r²SCAN gives YCuAgAl (F-43m) an energy above the convex hull of 102 meV per atom, an E_coh per atom of 3.94 eV atom⁻¹, an electronic DOS g(EF) of 0.34 per eV per atom, a γ_band of 3.20 mJ/(mol K²) and a mass density of 6.56 g/cc.
r²SCAN predicts that Ag2Mo3OSe6 (P-62m) has an energy above the convex hull of 470 meV per atom, an E_coh per atom of 3.68 eV atom⁻¹, an electronic DOS g(EF) of 0.09 per eV per atom, a γ_band of 2.5 mJ/(mol K²) and a mass density of 7.03 g/cc.
r²SCAN predicts that Mg₂Au₈In (Immm) has an energy above the convex hull of 51 meV per atom, an E_coh per atom of 3.32 eV atom⁻¹, an electronic DOS g(EF) of 0.26 per eV per atom, a γ_band of 6.8 mJ/(mol K²), a mass density of 14.39 g/cc and a formation energy with SOC of -0.301 eV atom⁻¹.
PBEsol+DMFT gives MoRh₂Co (I4/mmm) an electronic heat capacity coefficient of 25.336 mJ/(mol K²).
a learned potential, harmonic, at constant volume, without any electrons' part, on a structure that the potential relaxed and DFT didn't gives Mo₆CuGe (Pm3̄) (element: Ge) a harmonic heat capacity at 298 K by a learned potential of 184.8 J/(mol K).
PBEsol+DMFT predicts that HfZr2Rh6Ga3 (Immm) has an electronic heat capacity coefficient of 8.12 mJ/(mol K²).
r²SCAN gives LaMgCoGa₂ (P4/mmm) an energy above the convex hull of 147 meV per atom, an E_coh per atom of 3.57 eV atom⁻¹, an electronic DOS g(EF) of 0.16 per eV per atom, a γ_band of 1.95 mJ/(mol K²) and a mass density of 5.99 g/cc.
r²SCAN gives Nb₂Ru₅ZnB₂ (P4/mbm) an energy above the convex hull of 0.0 meV per atom, an E_coh per atom of 6.28 eV atom⁻¹, an electronic DOS g(EF) of 0.49 per eV per atom, a γ_band of 11.6 mJ/(mol K²) and a mass density of 10.14 g/cc.
PET-MAD, harmonic, at constant volume, on a structure that the potential relaxed and DFT didn't gives HfTi2N4 (Cmcm) a harmonic heat capacity at 298 K by a learned potential of 127.4 J/(mol K).
r²SCAN gives Ca₈Ag₂Sn (C2/m) an energy above the convex hull of 89 meV per atom, an E_coh per atom of 2.58 eV atom⁻¹, an electronic DOS g(EF) of 0.57 per eV per atom, a γ_band of 14.6 mJ/(mol K²), a mass density of 3.00 g/cc and a formation energy with SOC of -0.250 eV atom⁻¹.
r2SCAN+rVV10, harmonic predicts that CsGaTe₂ (I4/mcm) has a ratio of the frequencies just above and just below the lowest phonon gap in r2SCAN (1 for a gapless spectrum) of 1.15, a zero-point energy (r2SCAN) of 19.1 meV per atom and a DFT (r2SCAN) vibrational entropy at T = 298 K of 188.0 J/(mol K).
PBEsol+DMFT predicts that NbSeS (P3̄m1) (P3̄m1 configuration, 25% heteroatomic pairs) has an electronic heat capacity coefficient of 5.820 mJ/(mol K²).
PET-OMAD-S (machine-learned potential) gives Sc2Se3 (Immm) a lowest optical phonon frequency at Γ (imaginary shown as negative) of 68.61 cm^-1, a mean linear expansion coefficient α at room temperature of 11.16 ppm/K, a Grüneisen parameter at room temperature of 0.967, a heat capacity at room temperature under constant pressure of 119.20 J/(mol K) and an entropy at 298.15 K of 177.10 J/(mol K).
r²SCAN gives famatinite Cu3SbS4 (I-42m) a phonon contribution to the entropy (T = 50 K) of 33.6 J/(mol K), a phonon contribution to the entropy (T = 100 K) of 93.6 J/(mol K), a phonon contribution to the entropy (T = 200 K) of 193.6 J/(mol K), a phonon contribution to the entropy (T = 298 K) of 264.8 J/(mol K), a phonon contribution to the entropy (T = 600 K) of 397.6 J/(mol K) and a phonon contribution to the entropy (T = 1000 K) of 498.4 J/(mol K). Measurements on it find a standard entropy of 298 J/(mol K) (298 K, EMF).
PBEsol+DMFT gives VHfCN (I4̄m2) an electronic heat capacity coefficient of 6.084 mJ/(mol K²).
r²SCAN predicts that ZrTiGe (P-62m) has an energy above the convex hull of 8 meV per atom, an E_coh per atom of 5.57 eV atom⁻¹, an electronic DOS g(EF) of 0.55 per eV per atom, a γ_band of 3.87 mJ/(mol K²) and a mass density of 6.47 g/cc.
a learned potential, harmonic, on a structure that the potential relaxed and DFT didn't gives Zr₆CI₁₂ (R3̄) (element: C) an upper edge divided by lower edge of the lowest-frequency gap in the phonon spectrum computed with a machine-learning force field (1 without a gap) of 1.09, a zero-point energy from a machine-learned potential of 26.6 meV per atom, a S_vib (298 K, MLIP) of 788 J/(mol K), a C-projected average phonon frequency ⟨ω⟩ (ML potential) of 583 cm^-1 and an rms displacement of C along one axis at 298 K from a machine-learned potential of 0.099 Å.
r²SCAN gives Ba2In3Ga4Al (P-4m2) an energy above the convex hull of 37 meV per atom, an E_coh per atom of 3.08 eV atom⁻¹, an electronic DOS g(EF) of 0.25 per eV per atom, a γ_band of 6.0 mJ/(mol K²) and a mass density of 6.05 g/cc.
PBEsol+DMFT gives NbAl3 (Pm-3m) an electronic heat capacity coefficient of 5.580 mJ/(mol K²).
r²SCAN gives CaAg₁₁Zn (C2/m) an energy above the convex hull of 19 meV per atom, an E_coh per atom of 2.77 eV atom⁻¹, an electronic DOS g(EF) of 0.29 per eV per atom, a γ_band of 9.0 mJ/(mol K²) and a mass density of 8.87 g/cc.
r²SCAN predicts that CaPt₃B (P6̄m2) has an energy above the convex hull of 19 meV per atom, an E_coh per atom of 5.86 eV atom⁻¹, an electronic DOS g(EF) of 0.14 per eV per atom, a γ_band of 1.60 mJ/(mol K²), a mass density of 13.65 g/cc and a formation energy with SOC of -0.763 eV atom⁻¹.
PBEsol+DMFT predicts that LaCoIn₅ (P4/mmm) (under +2.25% shear between [100] and [001]) has an electronic heat capacity coefficient of 7.721 mJ/(mol K²).
PBEsol+DMFT gives V₂Co₄PtGeSi₄ (I4mm) (under an applied pressure of 5 GPa) an electronic heat capacity coefficient of 49.24 mJ/(mol K²).
PBEsol+DMFT gives Mn₃ZnGe₂ (P6/mmm) an electronic heat capacity coefficient of 66.36 mJ/(mol K²).
r²SCAN gives Co₂Ni₁₃ (P1̄) an energy above the convex hull of 8 meV per atom, an E_coh per atom of 4.66 eV atom⁻¹, an electronic DOS g(EF) of 1.03 per eV per atom, a γ_band of 36.5 mJ/(mol K²) and a mass density of 9.26 g/cc.
r²SCAN predicts that Sr₂CrPaS₆ (P2₁/c) has a phonon contribution to the entropy (T = 50 K) of 33 J/(mol K), a phonon contribution to the entropy (T = 100 K) of 106 J/(mol K), a phonon contribution to the entropy (T = 200 K) of 232 J/(mol K), a phonon contribution to the entropy (T = 298 K) of 320 J/(mol K), a phonon contribution to the entropy (T = 600 K) of 487 J/(mol K) and a phonon contribution to the entropy (T = 1000 K) of 613 J/(mol K).
r2SCAN+U predicts that LiFeSi2O6 (P21/c) has a heat capacity at constant volume (50 K) of 14 J/(mol K), a heat capacity at constant volume (100 K) of 54 J/(mol K), a heat capacity at constant volume (200 K) of 123 J/(mol K), a heat capacity at constant volume (298 K) of 164 J/(mol K), a heat capacity at constant volume (600 K) of 218 J/(mol K) and a heat capacity at constant volume (1000 K) of 237 J/(mol K).
r²SCAN predicts that Rh₂ZnIn₂ (P4/mbm) has an energy above the convex hull of 40 meV per atom, an E_coh per atom of 3.87 eV atom⁻¹, an electronic DOS g(EF) of 0.42 per eV per atom, a γ_band of 5.00 mJ/(mol K²) and a mass density of 9.67 g/cc.
r²SCAN predicts that Mn22SiC6 (Fm-3m) has an energy above the convex hull of 86 meV per atom, an E_coh per atom of 4.20 eV atom⁻¹, an electronic DOS g(EF) of 0.70 per eV per atom, a γ_band of 47.6 mJ/(mol K²) and a mass density of 7.11 g/cc.
r²SCAN predicts that ScNi₂Ga₃ (P6/mmm) has an energy above the convex hull of 67 meV per atom, an E_coh per atom of 4.17 eV atom⁻¹, an electronic DOS g(EF) of 0.41 per eV per atom, a γ_band of 5.76 mJ/(mol K²) and a mass density of 7.08 g/cc.
r²SCAN gives CaCo4Zn8 (I4/mmm) an energy above the convex hull of 29 meV per atom, an E_coh per atom of 2.65 eV atom⁻¹, an electronic DOS g(EF) of 0.30 per eV per atom, a γ_band of 9.1 mJ/(mol K²) and a mass density of 7.23 g/cc.
r²SCAN gives Ca3InGa3 (C2/m) an energy above the convex hull of 36 meV per atom, an E_coh per atom of 3.00 eV atom⁻¹, an electronic DOS g(EF) of 0.47 per eV per atom, a γ_band of 7.77 mJ/(mol K²) and a mass density of 4.15 g/cc.